Computed values

| crystal | space group | case | method | remark | result |
|---|---|---|---|---|---|
| Li2ReCl6 | R-3, #148 | - | r²SCAN+rVV10 | - | EFG asymmetry parameter η at the Cl site 0.05; absolute value of the nuclear quadrupole coupling constant of chlorine 27.2 MHz; highest Cl NQR frequency 13.6 MHz |
| LaPt2Ge2 | I4/mmm, #139 | constrained to the LaFe2Ge2 lattice | HSE | - | lowest optical phonon frequency at Γ (imaginary shown as negative) 55.65 cm^-1 |
| RhSb3 (rhodium triantimonide) | Im-3, #204 | - | r²SCAN | - | single-crystal elastic constant C11 194 GPa; single-crystal elastic constant C12 49.4 GPa; single-crystal elastic constant C44 52.7 GPa |
| BaPbSi2O6 | Cmcm, #63 | - | r²SCAN | - | centre of the most intense infrared absorption band 958 cm^-1; absolute infrared intensity of the most intense band 1966 km/mol; total intensity of the IR-active modes 7548 km/mol; highest polar LO phonon frequency 1160 cm^-1 |
| amorphous B0.6Si0.21Na0.19Ox | - | - | r²SCAN | a learned potential made the glass | static relative permittivity ε_r 4.708 |
| Li2NpCl6 | P42/mnm, #136 | - | r²SCAN shifted to the HSE06 gap | - | refractive index n (λ → ∞) 1.77; ε_inf 3.14; RI at 589 nm 1.80; long-wavelength refractive-index anisotropy 0.029; birefringence at 589 nm 0.031; V-number 32 |
| AlCr4Te8 | F-43m, #216 | - | r²SCAN+rVV10 | - | magnitude of the spin contribution to the chromium magnetic moment in the presence of SOC 3.11 μB; magnitude of the spin contribution to the tellurium magnetic moment in the presence of SOC 0.16 μB; net spin moment with SOC 11.47 μB per formula unit |
| CuNbO3 | C2/m, #12 | copper vacancy (V_Cu), 4g site at (0, 0.15, 0) | r²SCAN with HSE06 band edges | further charges may be stable | charge-state transition level (−/0) referenced to the VBM 0.51 eV; charge-state transition level (−/0) under the CBM 1.70 eV |
| Ra2CdNpO6 | Fm-3m, #225 | - | r²SCAN shifted to the HSE06 gap | - | threshold energy for direct absorption of 10 per micrometer 4.56 eV; 589 nm absorption coefficient due to k-conserving transitions 0.00 per μm; ideal solar conversion efficiency of a 0.5 micron thick PV cell without phonon-assisted absorption 0.0 % |
| Mg6GeO8 | Fm-3m | Cl on O's site, site 24e at 0.23 0 0 | r²SCAN with HSE06 band edges | further charges may be stable | 0–0 transition energy for hole capture starting from charge state -1 5.10 eV; Franck–Condon shift for hole capture at charge -1 1.53 eV; mean phonon energy ħω for hole capture at q = -1 58 meV; lower bound on the Huang–Rhys factor S for hole capture in charge state -1 26.5; classical hole capture barrier from the configuration coordinate diagram (initial charge -1) 2.09 eV; PL peak position for radiative hole capture by the -1 charge state 3.58 eV |
| Mg4Pd2Sn3 | C2/m | - | r²SCAN | - | volume-normalised absorption cross-section of a small spherical particle in water over 400–700 nm 16 μm²/μm³; volume-normalised absorption cross-section of a small spherical particle in water over 700–1350 nm 4.5 μm²/μm³ |
| ScCu2In3 | P6/mmm, #191 | - | HSE | - | lowest optical phonon frequency at Γ (imaginary shown as negative) -57.92 cm^-1 |
| Mg3TeSe2 | P-3m1, #164 | - | r²SCAN | - | rigidity modulus 41 GPa; modulus of elasticity in tension 100 GPa |
| In3MoO6 | P1 | - | r²SCAN+U | - | bulk modulus K 150 GPa |
| Sr5S4Se | C2/m | (100) surface, 12.3 Å film | HSE | - | theoretical energy band gap 1.60 eV |
| RbTlTcBr6 | C2/c, #15 | - | r²SCAN+rVV10 | - | magnetic moment per atom 0.00 Bohr magnetons per atom |